At the r²SCAN with HSE06 band edges level, the point defect Vac_C in Al₅C₃N in P6₃mc, hexagonal (2b position, (x, y, z) = (1/3, 2/3, 0.98), growth chemical potentials giving the defect its lowest E_form) (remark: further charges may be stable) shows a charge-state +2 formation energy (E_F at the VB maximum) of -0.71 eV, a charge-state +1 formation energy (E_F at the VB maximum) of 0.62 eV and a charge-state 0 formation energy (E_F at the VB maximum) of 2.19 eV.
At the r²SCAN+U level, P2-sodium cobalt oxide in P6₃/mmc, hexagonal shows a m_e* of 1.30 m₀.
At the r²SCAN+rVV10 level, C₁₉H₁₆F₄O in P1̄, triclinic shows a number of electrons in occupied 2p states per F atom of 5.2 and an occupied F 2p band center relative to the valence band maximum of -6.75 eV.
At the SevenNet-0 (machine-learned potential) level, RuAlO₃ in R3̄, rhombohedral (remark: without LO-TO splitting) shows a highest optical phonon frequency at Γ of 626 cm⁻¹.
According to r²SCAN+rVV10 with HSE06 band edges, Si vacancy in La3CuSiSe7 in P63 (remark: further charges may be stable) has a (2-/4-) defect level above the top of the valence band of 1.49 eV and a (2-/4-) defect level below the bottom of the conduction band of 0.78 eV.
According to r²SCAN+U, CoPdF₆ in R3̄, rhombohedral (calculated at 600 K) has a third-order anharmonic force in classically sampled thermal configurations as a percent of the harmonic force of 25, a four-phonon scattering as a percentage of all scattering of heat-carrying phonons of 14 and a coherence contribution to lattice thermal conductivity in percent of 9.
At the r²SCAN+rVV10 level, tungsten triselenide in P2, monoclinic shows a magnetic moment per atom of 0.00 Bohr magnetons per atom.
According to r²SCAN with independent particles and HSE06's gap, where absorption reaches 1 per μm, Cs₃PdO₂ in P4₂/mnm, tetragonal (gap: HSE06, wavelength: 589, thickness: 500) (remark: by direct transitions alone, 1.78 eV above the indirect gap) has an E(α = 1 μm⁻¹) of 3.29 eV.